Computed values

ZnY3N (space group Pmmm), on the lattice of MgY3N | DFT-r2SCAN | lowest zone-centre optic mode frequency (negative when imaginary) 59.84 cm⁻¹
La-Zr-Ni compound LaZrNi2 (space group No. 38) | MACE-MPA-0 (machine-learned potential) | lowest zone-centre optic mode frequency (negative when imaginary) 85.74 cm⁻¹
NbZr2CN2 (space group No. 44) | PET-OMAD-S (machine-learned potential) | lowest zone-centre optic mode frequency (negative when imaginary) 169.7 cm⁻¹
magnesium cadmium zinc sulfide MgCdZn2S4 (space group No. 156) | DFT-r2SCAN | lowest zone-centre optic mode frequency (negative when imaginary) 42.35 cm⁻¹ | κl,avg (300 K) 9.583 W/mK | 300 K lattice thermal conductivity (LTC) transverse to the c axis 11.06 W/mK | c-axis κ_lat at 300 K 6.635 W/mK | κl,avg (300 K, no isotope scattering) 9.950 W/mK